Task: estimate the r²SCAN result for Cu₂EuSi₂ [#139].
Answer: maximum ρλ over the transport axes 16.7 ×10⁻¹⁶ Ω m²

Q: What does RPA+ on HSE06's orbitals give for La migration by the vacancy mechanism in ZrO2 (monoclinic, on Zr's site, paired with a vacancy of Zr, charge -5) (remark: this method missed its lab check)?
A: The ΔEm ([0 0 1] direction) is 2.87 eV.

Task: estimate the r²SCAN result for InTiRh₂ [#123].
Answer: main component Vzz of the EFG tensor at Rh -4.09 ×10²¹ V/m², Rh quadrupolar asymmetry parameter ηQ 0.00, main component Vzz of the EFG tensor at Ti 1.54 ×10²¹ V/m², Ti quadrupolar asymmetry parameter ηQ 0.00, magnitude of the Ti quadrupole coupling constant 9.20 MHz and Ti NQR frequency ν_NQR (highest line) 1.97 MHz

Task: estimate the r²SCAN result for Ti₄YCa₃O₁₂ [#6].
Answer: enthalpy of formation -3.49 eV per atom